Task: estimate the TM result for a neutral vacant scandium site (Vac_Sc) (4-fold site) in Sc₄BiS₂ [P2₁/m] (28-atom supercell, referenced to the pure elements) (remark: doubtful: it includes the strain energy of another functional's geometry).
Answer: formation energy 1.75 eV

Task: estimate the r2SCAN+rVV10 shifted to the HSE06 gap result for Na₂NpSnSe₄ [P2/m].
Answer: computed absorption onset relative to the band gap 0.07 eV, α at 589 nm (direct transitions only) 7.8 per μm and theoretical maximum power conversion efficiency of a 0.5 μm thick solar cell from direct absorption 27.2 %

Q: What does r2SCAN with spin–orbit coupling give for hole carriers in Sr₂PO₃N [Pnma]?
A: The peak τ-scaled power factor σS²/τ at room temperature is 15 ×10¹⁰ W/(m K² s), the peak τ-scaled power factor σS²/τ at 600 K is 24 ×10¹⁰ W/(m K² s) and the peak τ-scaled power factor σS²/τ at 900 K is 31 ×10¹⁰ W/(m K² s).

Q: What does r2SCAN+rVV10 give for Cs₂KLuCl₆ [Fm-3m]?
A: The computed band gap is 5.97 eV.

Q: What does r2SCAN+rVV10 give for ordered Na₃Sb₀.₅P₀.₅ [P-6m2]?
A: The hull distance is 19 meV atom⁻¹, the cohesive energy is 2.14 eV atom⁻¹, the mass density is 2.33 g/cm3 and the formation energy per atom including spin-orbit coupling is -0.493 eV atom⁻¹.

Task: estimate the PET-OMat-S (machine-learned potential) result for WC-type MoN [P-6m2] (+3.6% shear strain between [11-20] and [0001]).
Answer: elastic strain energy 4.457 meV atom⁻¹ and shear stress component 3.847 GPa

Task: estimate the r²SCAN result for Sr₂CaAl₉ [R-3m].
Answer: L* value 85, a* (CIELAB colour) 0.00, yellowness (b*) 0.00 and C*ab 0.00

Q: What does r²SCAN give for natrotantite (Na₂Ta₄O₁₁)?
A: The Bader volume averaged over Na sites is 9.2 Å3, the Bader volume averaged over Ta sites is 8.8 Å3 and the Bader volume averaged over O sites is 13.7 Å3.